r²SCAN run on Sn2(SO4)3 in P-1, no. 2 finished: Pugh ratio (K/G) = 1.41, compressional wave velocity = 4.09 km/s, transverse wave speed c_T = 2.47 km/s, v_m = 2.73 km/s, Debye temperature = 340 K, minimum phonon thermal conductivity = 0.88 W m⁻¹ K⁻¹
r²SCAN run on Mg8Ru in I4/mmm finished: V/N = 20.2 Å³ per atom
r²SCAN+rVV10 run on C15H12N2O6 in P-1, no. 2 finished: valence-band separation E_v1 − E_v2 = 0.01 eV
r²SCAN run on CrIrO4 in I41md, no. 109 finished: misfit strain for the best simple symmetry-preserving match to Ni(001) = 22.3 %
r²SCAN run on Ta4Rh5Sb5 in I-4, (110) surface, ending in Sb over Rh, from the bulk band edges finished: CBM depth below vacuum = 3.78 eV
r²SCAN run on LiY3SiS7 in P63 finished: shortest Si–S distance = 2.11 Å, shortest Li–S distance = 2.53 Å, shortest Y–S distance = 2.73 Å
r²SCAN run on Rh3AuGe4 in Pm, no. 6 finished: lightness (L*) = 78, CIELAB a* = -1, b* value = 2, C*_ab = 2
r²SCAN run on AgH3F4 in R-3c finished: shortest H–F distance = 0.99 Å, shortest Ag–F distance = 2.52 Å